Simulation summary

compound & symmetry & theory & remark & result & experiment \\
\hline
SrLaCuSbO6 & Pc & r2SCAN+U & - & convex hull distance ΔE$_{hull}$ 22 meV atom⁻¹; crystallographic density D$_x$ 6.55 g/cc; formation energy with SOC -2.439 eV/atom & - \\
K$_2$FeNp$_3$O$_{12}$ & P$\bar{1}$ & r2SCAN+U & - & convex hull distance ΔE$_{hull}$ 83 meV atom⁻¹; crystallographic density D$_x$ 5.45 g/cc & - \\
BaTmCo$_4$O$_7$ & P1 & r2SCAN+U & 4f levels left out & convex hull distance ΔE$_{hull}$ 3 meV atom⁻¹; crystallographic density D$_x$ 6.23 g/cc; total magnetic moment μ$_{tot}$ excluding 4f electrons 0.00 μB per formula unit & - \\
mullite-type Bi$_2$Ga$_4$O$_9$ & - & r2SCAN meta-GGA & - & convex hull distance ΔE$_{hull}$ 0.0 meV atom⁻¹; E$_{coh}$ 4.61 eV/atom; crystallographic density D$_x$ 7.14 g/cc; formation energy with SOC -1.783 eV/atom & - \\
CsAg(BF$_4$)$_2$ & R$\bar{3}$ & r2SCAN meta-GGA & - & convex hull distance ΔE$_{hull}$ 16 meV atom⁻¹; E$_{coh}$ 4.79 eV/atom; crystallographic density D$_x$ 3.63 g/cc & - \\
Mg$_{31}$NiO$_{32}$ & Pm$\bar{3}$m & r2SCAN+U & - & convex hull distance ΔE$_{hull}$ 1 meV atom⁻¹; crystallographic density D$_x$ 3.70 g/cc & - \\
K$_2$Ni$_2$ZrS$_4$ & P$\bar{1}$ & r2SCAN meta-GGA & - & convex hull distance ΔE$_{hull}$ 23 meV atom⁻¹; E$_{coh}$ 4.43 eV/atom; crystallographic density D$_x$ 3.78 g/cc & - \\
NaPaPuS4 & Imma & r2SCAN+rVV10 & - & convex hull distance ΔE$_{hull}$ 97 meV atom⁻¹; E$_{coh}$ 5.28 eV/atom; crystallographic density D$_x$ 5.28 g/cc; formation energy with SOC -1.841 eV/atom & - \\
CaVSi$_4$O$_{11}$ & Pna2$_1$ & r2SCAN+U & - & convex hull distance ΔE$_{hull}$ 59 meV atom⁻¹; crystallographic density D$_x$ 2.42 g/cc & - \\
K$_2$TlMnCl$_8$ & P$\bar{1}$ & r2SCAN+U+rVV10 & - & convex hull distance ΔE$_{hull}$ 31 meV atom⁻¹; crystallographic density D$_x$ 3.10 g/cc; formation energy with SOC -1.456 eV/atom & - \\
Rb$_2$HgS$_2$ & Pbcm & r2SCAN+rVV10 & - & convex hull distance ΔE$_{hull}$ 15 meV atom⁻¹; E$_{coh}$ 2.71 eV/atom; crystallographic density D$_x$ 4.35 g/cc; formation energy with SOC -1.004 eV/atom & - \\
NaLiYb2F8 & Cmcm & r2SCAN meta-GGA & - & convex hull distance ΔE$_{hull}$ 15 meV atom⁻¹; E$_{coh}$ 4.94 eV/atom; crystallographic density D$_x$ 5.98 g/cc; formation energy with SOC -3.813 eV/atom & - \\
Fe2ScTiO6 & R3 & r2SCAN+U & - & convex hull distance ΔE$_{hull}$ 41 meV atom⁻¹; crystallographic density D$_x$ 4.66 g/cc & - \\
Ba$_2$Bi$_2$O$_2$Te$_3$ & C2/m & r2SCAN+rVV10 & - & convex hull distance ΔE$_{hull}$ 0.0 meV atom⁻¹; E$_{coh}$ 4.11 eV/atom; crystallographic density D$_x$ 6.82 g/cc; formation energy with SOC -1.518 eV/atom & - \\
C15H11MnN12 & P-1 & r2SCAN+rVV10 & - & convex hull distance ΔE$_{hull}$ 303 meV atom⁻¹; E$_{coh}$ 5.08 eV/atom; crystallographic density D$_x$ 1.68 g/cc & - \\
CuMn2Fe3(PO4)6 & P1 & r2SCAN+U & - & convex hull distance ΔE$_{hull}$ 75 meV atom⁻¹; crystallographic density D$_x$ 3.56 g/cc & - \\
Cs$_3$LiCr$_2$Br$_9$ & P$\bar{3}$m1 & r2SCAN+U+rVV10 & - & convex hull distance ΔE$_{hull}$ 42 meV atom⁻¹; crystallographic density D$_x$ 4.59 g/cc & - \\
Dy$_3$NiGaSe$_7$ & P6$_3$ & r2SCAN meta-GGA & 4f levels left out & convex hull distance ΔE$_{hull}$ 26 meV atom⁻¹; crystallographic density D$_x$ 6.98 g/cc; total magnetic moment μ$_{tot}$ excluding 4f electrons 0.00 μB per formula unit & - \\
NiP$_2$O$_7$ & C2 & r2SCAN+U & - & convex hull distance ΔE$_{hull}$ 226 meV atom⁻¹; crystallographic density D$_x$ 3.31 g/cc & - \\
beta-Si3N4 & P63/m & r2SCAN meta-GGA & - & convex hull distance ΔE$_{hull}$ 0.0 meV atom⁻¹; E$_{coh}$ 6.02 eV/atom; crystallographic density D$_x$ 3.20 g/cc & density 3.198 g/cm³ (β, powder, X-ray density, X-ray diffraction); Si3N4 (α, P31c): cohesive energy 3993.2 kJ/mol \\
RhTeI & C2/m & r2SCAN+rVV10 & - & convex hull distance ΔE$_{hull}$ 8 meV atom⁻¹; E$_{coh}$ 3.68 eV/atom; crystallographic density D$_x$ 7.09 g/cc; formation energy with SOC -0.404 eV/atom & - \\
Cs$_2$NaLuAs$_2$ & Ibam & r2SCAN+rVV10 & - & convex hull distance ΔE$_{hull}$ 0.0 meV atom⁻¹; E$_{coh}$ 3.19 eV/atom; crystallographic density D$_x$ 4.99 g/cc & - \\
RaCeAs$_2$ & R$\bar{3}$m & r2SCAN+rVV10 & - & convex hull distance ΔE$_{hull}$ 49 meV atom⁻¹; E$_{coh}$ 4.42 eV/atom; crystallographic density D$_x$ 6.69 g/cc; formation energy with SOC -1.395 eV/atom & - \\
Rb$_2$LiGeBr$_5$ & Cmc2$_1$ & r2SCAN+rVV10 & - & convex hull distance ΔE$_{hull}$ 26 meV atom⁻¹; E$_{coh}$ 3.11 eV/atom; crystallographic density D$_x$ 3.81 g/cc & - \\